We ran DFT-r2SCAN on NaPbAs (P63mc) and found that its unit cell volume is 182.7 Å³ and its number of atoms in the cell is 6.